{"compound": "melt-quenched amorphous HfO2-SrO (molar ratio 54:46)", "method": "r2SCAN+rVV10", "remark": "a learned potential made the glass", "electronic dielectric constant": 3.61, "static dielectric constant": 14.9}
{"compound": "melt-quenched amorphous B0.5Si0.5O1.62N0.09", "method": "r2SCAN+rVV10", "remark": "a learned potential made the glass", "electronic dielectric constant": 2.15, "static dielectric constant": 3.63}
{"compound": "melt-quenched amorphous HfO2-SiO2-Al2O3-Y2O3 (molar ratio 39.7:32.1:14.1:14.1)", "method": "r2SCAN+rVV10", "remark": "a learned potential made the glass", "electronic dielectric constant": 3.43, "static dielectric constant": 12.9}
{"compound": "melt-quenched amorphous SiO2-P2O5-SrO (molar ratio 77.1:11.7:11.2)", "method": "r2SCAN+rVV10", "remark": "a learned potential made the glass; the cells have voids", "electronic dielectric constant": 2.32, "static dielectric constant": 4.96}